DFT results

Task: estimate the DFT-PBEsol result for tetragonal SrVCoP$_{2}$ (I$\bar{4}$m2).
Answer: DOS within ~0.2 eV of E$_{F}$ 0.845 states/eV per atom, spin polarization ratio near the Fermi energy 25.50 %, largest on-site spin moment 0.411 μB, MAE per atom (> 0 for easy axis) 0.002 meV/atom, magneto-crystalline anisotropy energy (MAE) per volume (positive values favour an easy axis) 0.021 MJ/m³ and m$_{L}$ (most magnetic element) 0.002 μB

Q: What does r²SCAN+rVV10 give for MoP(0001) on top of ZrGe(110)?
A: The interface separation energy is 3.59 J m-2, the shortest interfacial contact distance is 2.51 Å and the work function of MoP minus that of ZrGe is 0.55 eV.

Q: What does DFT-r2SCAN give for orthorhombic HgCr$_{2}$Se$_{3}$S (Imm2)?
A: The nearest-neighbour bond length d(Cr–S) is 2.44 Å, the nearest-neighbour bond length d(Cr–Se) is 2.54 Å, the nearest-neighbour bond length d(Hg–S) is 2.55 Å and the nearest-neighbour bond length d(Hg–Se) is 2.60 Å.

Task: estimate the r²SCAN+rVV10 result for monoclinic RbLiTiSe$_{3}$ (C2/c).
Answer: energy offset between the first and second valence bands 0.32 eV

Task: estimate the DFT-r2SCAN result for orthorhombic LiAcVN$_{3}$ (Cmcm).
Answer: crystal binding energy relative to isolated atoms 5.24 eV per atom, density 7.35 g/cm3 and formation energy per atom including spin-orbit coupling -1.212 eV per atom

Q: What does MACE-MPA-0 (machine-learned potential) give for tetragonal CaGeC (P4/nmm)?
A: The cell volume per atom is 18 A^3/atom.

Task: estimate the DFT-HSE06 result for monoclinic AgCu$_{3}$F$_{9}$ (P2$_{1}$/m).
Answer: computed bandgap 0.0 eV

Task: estimate the HSE06+D3(BJ) result for monoclinic C$_{8}$H$_{4}$Cl$_{2}$N$_{2}$ (C2/c).
Answer: computed bandgap 3.4 eV